Calculated properties

Formula, Symmetry, Case, Functional, Remark, Result
Zn₂CdTe₂Se (010) surface, "Cc, #9", -, r2SCAN+rVV10, -, surface semilocal ionisation energy 5.44 eV; surface semilocal electron affinity 3.95 eV
AlTi₂N, "R3m, #160", -, DFT (r2SCAN), -, mean interband ε2 from 800 to 2500 nm 23
Zr₃Te, "P4/mmm, #123", -, DFT (r2SCAN), -, reflectance (450 nm) 45 %; reflectance (550 nm) 53 %; reflectance (633 nm) 54 %; reflectance (650 nm) 54 %
MgSbS₂Br, "C2/m, #12", -, r2SCAN+rVV10, -, energy above hull 0.0 meV/atom; cohesive energy 3.49 eV/atom; density 4.15 g/cm³; formation energy with spin-orbit coupling -1.032 eV/atom
Ag₂FeSc₆, "Amm2, #38", "biaxial ε∥ = +1.6%, (010) plane", MACE-MPA-0 (machine-learned potential), -, volume 21.1 Å³ per atom
TcCoSr₂O₆, "P-1, #2", -, r2SCAN+U, -, volume 12.2 Å³ per atom
Cu2CdSiTe2S2, C2, -, DFT (r2SCAN), signs depend on the cell's orientation, electrons' part of the Pockels coefficient (r32) 2.56 pm/V; electrons' part of the Pockels coefficient (r43) 2.65 pm/V; electrons' part of the Pockels coefficient (r63) 1.77 pm/V; electrons' part of the Pockels coefficient (r52) 1.80 pm/V; electrons' part of the Pockels coefficient (r22) 1.53 pm/V; electrons' part of the Pockels coefficient (r41) 1.89 pm/V
Au₃Nb₁₃, "Pmmm, #47", -, DFT (r2SCAN), -, permittivity at 633 nm (ε1) -8.9; permittivity at 633 nm (ε2) 32